Formula & Symmetry & Functional & off-diagonal fraction κ$_{OD}$/κ$_L$ at 300 K (BTE, r2SCAN) [%] & κ$_l$,avg at T = 300 K (r²SCAN) [W m-1 K-1] & Lattice thermal conductivity anisotropy ratio κ$_{max}$/κ$_{min}$ at 300 K (BTE, r2SCAN) & Lattice thermal conductivity along the least conductive direction at 300 K (BTE, r2SCAN) [W m-1 K-1] & Mean phonon Γ/ω at 300 K (r2SCAN BTE) [%] & measured \\
\hline
LBO (LiB3O5) & Pna21 & Boltzmann equation in r²SCAN & 10 & 5.72 & 1.44 & 4.91 & 1.6 & thermal conductivity = 3.6 W/(m K) (single crystal, direction-dependent) \\
orthorhombic Dy$_3$GaS$_6$ & Cmc2$_1$ & Boltzmann equation in r²SCAN & 6 & 3.33 & 1.45 & 2.63 & 1.6 & - \\